Calculated properties

Formula  Symmetry  Theory  Average electron effective mass [mₑ]
BaSrNb4O12  P2/m  r2SCAN  0.87
tetragonal cesium thallium indium bromide CsTlIn₂Br₈  I4̄  r²SCAN+rVV10  1.10
monoclinic lanthanum bismuth manganese oxide LaBi₃Mn₄O₁₂  Pm  r²SCAN+U  1.20
tetragonal sodium aluminum hydride Na₂AlH₅  P4/mmm  r2SCAN  0.45
orthorhombic zinc vanadium nitride Zn₂VN₃  Cmc2₁  r2SCAN  0.87
Ba3GeS2O3  R3m  r2SCAN  0.46
cubic radium gadolinium neptunium oxide Ra₂GdNpO₆  Fm3̄m  r2SCAN  26.00
monoclinic Ag₃F₆I₂Sb  C2/m  r2SCAN  0.42